Simulation summary

1. monoclinic Cr3Te4: r2SCAN+rVV10 one-dimensional rms displacement of Cr atoms at 0 K 0.046 Å, one-dimensional rms displacement of Te atoms at 0 K 0.038 Å
2. La3Te5 (P63/mcm): r2SCAN+rVV10 ε_2 at 3 eV excluding the intraband (Drude) term 14, ε_2 at 5 eV excluding the intraband (Drude) term 10
3. Zr5Te4(110) on top of Sr2Si(001): r2SCAN+rVV10 with HSE06 band edges (remark: this method failed a lab check: a barrier's change between two metals on one substrate) Schottky barrier height for electrons 0.58 eV, Schottky barrier height for holes 0.21 eV
4. BaAsF (#12): r2SCAN+rVV10 unscreened plasma frequency 2.49 eV, root-mean-square Fermi velocity 7.34 ×10⁵ m/s, product of resistivity and mean free path 63.2 ×10⁻¹⁶ Ω m², minimum plasma frequency 0.37 eV, largest principal value of ω_p 3.45 eV, figure of merit ρλ along the optimal transport axis 36.1 ×10⁻¹⁶ Ω m²
5. AlVO4 (C2/m), Mg on Al's site: r2SCAN with HSE06 band edges emission linewidth at 300 K for electron capture by the 0 charge state 0.62 eV
6. MgEuBaTe3 (#63): r2SCAN+rVV10 local magnetic moment on Eu 6.89 μ_B
7. OsK3Rb2O6 (#12): DFT (r2SCAN) electron effective mass m_e* at 4° from a 3.0 m₀, conduction-band effective mass at 4° from the normal to the (001) plane 10 m₀, electron mass parallel to the b-axis 29 m₀
8. ordered Ba0.5Ca0.5Al (#63): DFT (r2SCAN) crystal binding energy relative to isolated atoms 3.07 eV atom⁻¹, density 2.57 g/cm³
9. Sr3P6O6N8 (#147), nitrogen-on-oxygen antisite (N_O): r2SCAN with HSE06 band edges zero-phonon line for electron capture in charge state 0 4.63 eV, d_FC (electron capture, initial charge state 0) 1.30 eV, mean phonon energy ħω for electron capture at q = 0 81 meV, lower bound on the Huang–Rhys factor S for electron capture in charge state 0 16.1, emission maximum assuming radiative electron capture by a center of charge 0 3.32 eV
10. Ga2Nb3TaC2 (#156): DFT (r2SCAN) (remark: metallic, and in good metals electrons carry most of the heat) B/G 1.68, longitudinal acoustic velocity 6.21 km/s, S-wave velocity V_S 3.58 km/s, average speed of sound 3.97 km/s, θ_D 486 K, minimum lattice thermal conductivity κ_min 1.3 W/m-K
11. ZnAu6Cu2 (#136): DFT (r2SCAN) shortest Au–Zn bond length 2.64 Å, shortest Cu–Au bond length 2.74 Å
12. Ag(001)/NaF(110) interface: r2SCAN+rVV10 with HSE06 band edges Schottky barrier height for electrons 3.69 eV
13. AlZn2Cu (#59): DFT-PBEsol density of electronic states g(E) within roughly 0.2 eV on either side of the Fermi level 0.197 states/eV per atom
14. Sc3ZrC2NHF (#160): DFT (r2SCAN) density 4.41 g/cm³, crystal binding energy relative to isolated atoms 6.15 eV atom⁻¹, DOS at the Fermi level 0.045 per eV per atom
15. RbCl (#160): DFT-PBEsol bulk modulus K 16 GPa [experimental value: RbCl (Fm-3m): bulk modulus = 16.2 GPa (304 K)]
16. ZnAg2SiTe4 (#82): AMSET without the carriers' screening of phonons (r2SCAN's bands fitted to HSE06's, with spin-orbit coupling) thermoelectric power from AMSET for 10¹⁹ electrons/cm³ at 600 K -253 μV/K, intrinsic electron–polar-phonon scattering rate at 600 K 40.2 per ps